Within vdW-DF-C09, monoclinic AgCuS in C2/m, monoclinic is found to have a D(E) averaged from about 0.4 eV below to about 0.4 eV above E_F of 0.245 states/eV per atom.

A neutral Y vacancy in YNi4Al in Cmmm (36-atom cell) was studied in r2SCAN meta-GGA, where its D(E) averaged from about 0.4 eV below to about 0.4 eV above E_F equals 0.731 states/eV per atom.